First-principles data

Crystal & Symmetry & System & expt. & Functional & T_N (magnetic force theorem) [K] \\
\hline
NaFeO2 & Pna21 & transition: Néel & Néel temperature 723 K (β, weak ferromagnetism sets in at same temperature) & PBE force theorem, Monte Carlo & 1473 \\
F₆MnPdRb₂ & No. 123 & transition: Néel & - & PBE force theorem, Monte Carlo & 521 \\